Compound	Space group	Method	Remark	Result
Br2Cs4FH	P2/m	r2SCAN+rVV10	-	unit cell volume 292.4 Å³; number of atoms in the cell 8; volume per atom 36.55 Å³
potassium silver chromium oxide (K3AgCr2O8)	P-3m1	PBE+U	-	unit cell volume 234.9 Å³; number of atoms in the cell 14
Ga4NP3	Pm-3m	LAK	-	unit cell volume (Z = 1) 123.7 Å³
Ga4N	Pm-3m	SevenNet-l3i5 (machine-learned potential)	-	unit cell volume 76.32 Å³; number of atoms in the cell 5
HgMnSSe	R3m	DFT-PBEsol	-	unit cell volume (hexagonal axes) 241.6 Å³; number of formula units Z 3
lime (calcia)	-	PET-MAD-S 1.6 (machine-learned potential)	-	unit cell volume 110.5 Å³; number of formula units Z 4
W3NbC4	P4/mmm	MACE-MPA-0 (machine-learned potential)	-	unit cell volume (8 atoms) 86.19 Å³
Mn3O4	Fdd2	PET-OMat-S (machine-learned potential)	doubtful	unit cell volume (56 atoms) 669.3 Å³
Y-Co-In compound Y2CoIn8	P4/mmm	DFT-PBE	-	unit cell volume 259.4 Å³; number of atoms in the cell 11
Hf-Pd-Ga compound Hf6PdGa2	P-62m	DFT-r2SCAN	-	unit cell volume 178.1 Å³; number of formula units Z 1; volume per atom 19.79 Å³
α-iron tetraphosphide	-	PBE+U	-	unit cell volume (30 atoms) 442.2 Å³
AsLu12PS8	Amm2	DFT-PBEsol	-	unit cell volume (Z = 2) 867.4 Å³
Ta-Fe-Au-Al compound TaFeAuAl	F-43m	revTPSS	not the ground state	unit cell volume 242.2 Å³; number of atoms in the cell 16; volume per atom 15.14 Å³
LaNO2Zr	I212121	MACE-MPA-0 (machine-learned potential)	-	unit cell volume 289.1 Å³; number of atoms in the cell 20
ordered W0.5Mo0.5Te2	P-6m2	rev-vdW-DF2	-	unit cell volume (6 atoms) 152.5 Å³
Li-Ba-Zn compound Li2BaZn	R3m	rev-vdW-DF2	-	unit cell volume (hexagonal axes, Z = 3) 338.9 Å³